Simulation summary

Within DFT-r2SCAN, hP12-WB2 (remark: without LO-TO splitting) is found to have a highest zone-center phonon of 914 cm⁻¹.
trirutile V2WO6 was studied in PBEsol+U (remark: without LO-TO splitting), where its highest zone-center phonon equals 830 cm⁻¹.